First-principles data

Q: What does r2SCAN+rVV10 give for SiC(10$\bar{1}$0) (4H type) with a Tl(0001) overlayer (remark: this method failed its lab check)?
A: The interfacial cleavage energy is 1.55 J/m^2, the metal–substrate work of adhesion W$_{a}$ (not exceeding 2σ_metal) is 0.94 J/m^2 and the equilibrium contact angle is 0 deg.

Task: estimate the r2SCAN+rVV10 result for ZnSe(100) covered by FeP$_{2}$(101).
Answer: work of separation (WoS) 1.08 J/m^2, shortest interatomic distance across the interface 2.28 Å and interfacial dipole shift 0.361 eV

Q: What does r2SCAN+rVV10 give for Sb$_{2}$Te$_{3}$(0001) covered by NbPd$_{3}$(112) (remark: this method failed a lab check: work of separation)?
A: The work of separation (WoS) is 1.43 J/m^2.

Q: What does r2SCAN+rVV10 give for C(111) (diamond type) with a Ni(001) overlayer (remark: this method failed its lab check)?
A: The interfacial cleavage energy is 2.48 J/m^2, the metal–substrate work of adhesion W$_{a}$ (not exceeding 2σ_metal) is 2.48 J/m^2 and the equilibrium contact angle is 99 deg.
In the lab, Ni on C (graphite) shows a work of adhesion of 2.985 J/m² (1773 K, liquid metal, contact angle).

Task: estimate the r2SCAN+rVV10 result for Cu$_{2}$O(110) covered by RbO(001).
Answer: work of separation (WoS) 0.592 J/m^2, shortest interatomic distance across the interface 2.89 Å and interfacial dipole shift -2.47 eV

Q: What does r2SCAN+rVV10 give for MnP-structured NiSi(011) with an Ag(111) overlayer?
A: The interfacial cleavage energy is 2.21 J/m^2, the metal–substrate work of adhesion W$_{a}$ (not exceeding 2σ_metal) is 2.21 J/m^2, the equilibrium contact angle is 39 deg and the vertical distance across the interface is 1.95 Å.

Task: estimate the r2SCAN+rVV10 result for WC(10$\bar{1}$1) covered by Tl(10$\bar{1}$1), coincidence cell 4.
Answer: work of separation (WoS) 1.96 J/m^2, shortest interatomic distance across the interface 2.75 Å and work function difference (Tl minus WC) -0.627 eV

Q: What does r2SCAN+rVV10 give for Os(0001) covered by ZrGe(001)?
A: The work of separation (WoS) is 3.69 J/m^2, the shortest interatomic distance across the interface is 2.52 Å and the work function difference (ZrGe minus Os) is -1.57 eV.

Task: estimate the r2SCAN+rVV10 result for BiInO$_{3}$(100) covered by AlGaAs$_{2}$(112) [zincblende (110)].
Answer: work of separation (WoS) 1.59 J/m^2, shortest interatomic distance across the interface 1.76 Å and interfacial dipole shift 0.160 eV

Q: What does r2SCAN+rVV10 give for LaYO$_{3}$(100) covered by Dy$_{2}$O$_{3}$(110)?
A: The work of separation (WoS) is 1.57 J/m^2, the shortest interatomic distance across the interface is 2.17 Å and the interfacial dipole shift is -0.35 eV.

Task: estimate the r2SCAN+rVV10 result for Cmcm Y3Ge4(001) on P-3m1 CaMg2As2(0001) (remark: this method failed a lab check: work of separation).
Answer: work of separation (WoS) 1.21 J/m^2

Q: What does r2SCAN+rVV10 give for TiAlN$_{2}$(001) [rock salt (100)] covered by Ho(10$\bar{1}$0)?
A: The work of separation (WoS) is 2.29 J/m^2, the shortest interatomic distance across the interface is 2.49 Å and the work function difference (Ho minus TiAlN$_{2}$) is 1.82 eV.

Task: estimate the r2SCAN+rVV10 result for Pm-3m Ba3SnO(100) on Fm-3m CaO(100) (remark: this method failed a lab check: work of separation).
Answer: work of separation (WoS) 0.483 J/m^2

Task: estimate the r2SCAN+rVV10 result for CrCl$_{3}$(0001) covered by CdCl$_{2}$(0001).
Answer: work of separation (WoS) 0.175 J/m^2, shortest interatomic distance across the interface 3.42 Å and interfacial dipole shift 0.0132 eV

Q: What does r2SCAN+rVV10 give for WS$_{2}$(0001) covered by Zr$_{5}$Si$_{3}$(10$\bar{1}$0) (remark: this method failed a lab check: work of separation)?
A: The work of separation (WoS) is 1.62 J/m^2.

Q: What does r2SCAN+rVV10 give for Zn$_{2}$PN$_{3}$(100) covered by ThTe(110) (remark: this method failed a lab check: work of separation)?
A: The work of separation (WoS) is 1.45 J/m^2.